Compound; Space group; Functional; Formation energy [eV per atom]
F2NeOV; P4mm, #99; r2SCAN; -2.4
Ni2SbTe2; P-3m1, #164; r2SCAN+rVV10; -0.1